Computed values

rhombohedral Ag2BaGa in R-3m / r²SCAN / imaginary part of the dielectric constant due to interband transitions at 3 eV: 5.1 / imaginary part of the dielectric constant due to interband transitions at 5 eV: 3.8
monoclinic AgMnO2 in C2/m, (100) plane strained biaxially by -2% / mBEEF (remark: not the ground state) / magnetization M: 1.00 μB/atom